[MS2] Cs18Ti4O17 (P-1), O interstitial (O_i): O-induced change in net cell magnetic moment (one atom added) = 0.00 μB